DFT results

According to r2SCAN+rVV10, harmonic, Sc5GeTe5 [C2/m] has a maximum phonon frequency (r2SCAN) of 257 cm⁻¹, a phonon entropy at 298 K calculated with r2SCAN of 404 J/(mol K), a phonon ω_min (r2SCAN, negative if imaginary, else 0) of 0 cm⁻¹, a single-axis r.m.s. atomic displacement √⟨u²⟩ of Te at T = 0 K (r2SCAN meta-GGA) of 0.0384 angstrom, an average vibrational frequency of Te (r2SCAN) of 108 cm⁻¹ and a ⟨F⟩_Te (r²SCAN) of 104 N/m.